{"formula": "FeAlO(PO4)", "sg": "P21/c", "xc": "r2SCAN+U", "ΘCW [K]": 0.83}
{"formula": "rhombohedral Na₂CuRhCl₆", "sg": "#146", "xc": "PBEsol", "Debye temperature from elastic constants [K]": 185.7}
{"formula": "triclinic Dy₂CuGe₄O₁₂", "sg": "#2", "xc": "r2SCAN", "second-order elastic constant C24 [GPa]": -19.6, "second-order elastic constant C25 [GPa]": -9.5, "second-order elastic constant C26 [GPa]": -2.5, "second-order elastic constant C34 [GPa]": -25.2, "second-order elastic constant C35 [GPa]": -9.9, "second-order elastic constant C36 [GPa]": -38.7}
{"formula": "tetragonal Zr₄AlSi", "sg": "#97", "xc": "r2SCAN", "formation energy per atom [eV/atom]": -0.60}